First-principles data

CsC₈Te (P1̄) by r2SCAN+rVV10 -> shear modulus G 48 GPa, E-modulus 117 GPa